Compound	Space group	Functional	Vzz at the Ca nucleus [×10²¹ V/m²]	(Vxx − Vyy)/Vzz at the Ca site	Ca NQCC (absolute value) [MHz]	Highest ν_NQR(Ca) [MHz]	Vzz at the Pd nucleus [×10²¹ V/m²]	(Vxx − Vyy)/Vzz at the Pd site
CaPdZn2Ge	Imm2	r²SCAN	-0.24	0.61	0.237	0.049	-1.94	0.42